DFT results

formula & space group & functional & result \\
\hline
Ni3Sn2Sb & P4/mmm & PET-OMat-S (machine-learned potential) & cell volume 100.5 Å³; number of atoms in the cell 6; volume per atom 16.75 Å³ \\
CmPoCl & Pnma & r2SCAN+rVV10 & cell volume (12 atoms) 330.4 Å³; volume per atom 27.53 Å³ \\